Within r²SCAN+rVV10, AgGe5Te6 in C2/m is found to have an ε_1 at 633 nm of -12 and an imaginary permittivity ε″ at 633 nm of 45.
ScZrTi2N4 in #10 was studied in DFT (r2SCAN), where its ε_1 at 633 nm equals -6.5 and its imaginary permittivity ε″ at 633 nm equals 2.8.
Within DFT (r2SCAN), MoCrRh2 in I4/mmm is found to have an ε_1 at 633 nm of 6.8 and an imaginary permittivity ε″ at 633 nm of 43.
Within DFT (r2SCAN), Zr3Hg in #223 is found to have an ε_1 at 633 nm of -14 and an imaginary permittivity ε″ at 633 nm of 22.
MgGaSb in #62 was studied in DFT (r2SCAN), where its ε_1 at 633 nm equals 24 and its imaginary permittivity ε″ at 633 nm equals 49.
Pt5Cu7 in #21 was studied in DFT (r2SCAN), where its ε_1 at 633 nm equals -14 and its imaginary permittivity ε″ at 633 nm equals 22.
Within DFT (r2SCAN), CrFe2Ni in #139 is found to have an ε_1 at 633 nm of 3.3 and an imaginary permittivity ε″ at 633 nm of 34.
Pd2TeO6 in #136 was studied in DFT (r2SCAN), where its ε_1 at 633 nm equals -1.3 and its imaginary permittivity ε″ at 633 nm equals 4.3.
BaPd2In in #59 was studied in DFT (r2SCAN), where its ε_1 at 633 nm equals -5.7 and its imaginary permittivity ε″ at 633 nm equals 10.
Within DFT (r2SCAN), V6RhSi in #200 is found to have an ε_1 at 633 nm of -13 and an imaginary permittivity ε″ at 633 nm of 35.
Within DFT (r2SCAN), V2Ni9As in #123 is found to have an ε_1 at 633 nm of -6.8 and an imaginary permittivity ε″ at 633 nm of 40.
Within DFT (r2SCAN), Ca3CuSi3 in C2/m is found to have an ε_1 at 633 nm of 12 and an imaginary permittivity ε″ at 633 nm of 13.
Within DFT (r2SCAN), SrCa2Ga3 in #65 is found to have an ε_1 at 633 nm of -12 and an imaginary permittivity ε″ at 633 nm of 12.
CaYGa in #194 was studied in DFT (r2SCAN), where its ε_1 at 633 nm equals -1.4 and its imaginary permittivity ε″ at 633 nm equals 20.
Within DFT (r2SCAN), SrMg9Ga2 in #141 is found to have an ε_1 at 633 nm of -22 and an imaginary permittivity ε″ at 633 nm of 23.
Y3PbC in #221 was studied in DFT (r2SCAN), where its ε_1 at 633 nm equals 6.1 and its imaginary permittivity ε″ at 633 nm equals 17.
Within DFT (r2SCAN), Ba4Ag2Zn in #139 is found to have an ε_1 at 633 nm of -0.77 and an imaginary permittivity ε″ at 633 nm of 4.8.
Within DFT (r2SCAN), GdIr2B2 in #70 is found to have an ε_1 at 633 nm of 7.0 and an imaginary permittivity ε″ at 633 nm of 11.
La2MgIr3Sn4 in #115 was studied in DFT (r2SCAN), where its ε_1 at 633 nm equals 0.05 and its imaginary permittivity ε″ at 633 nm equals 12.
ZrPtSi2 in #63 was studied in DFT (r2SCAN), where its ε_1 at 633 nm equals 0.20 and its imaginary permittivity ε″ at 633 nm equals 24.
ZnIn6Sn in C2/m was studied in DFT (r2SCAN), where its ε_1 at 633 nm equals -43 and its imaginary permittivity ε″ at 633 nm equals 20.
Within DFT (r2SCAN), LaAu3In in #63 is found to have an ε_1 at 633 nm of -12 and an imaginary permittivity ε″ at 633 nm of 15.
Within DFT (r2SCAN), Sr2Au6Al in #225 is found to have an ε_1 at 633 nm of -11 and an imaginary permittivity ε″ at 633 nm of 20.
Mg2RuAl3 in #194 was studied in DFT (r2SCAN), where its ε_1 at 633 nm equals 1.1 and its imaginary permittivity ε″ at 633 nm equals 20.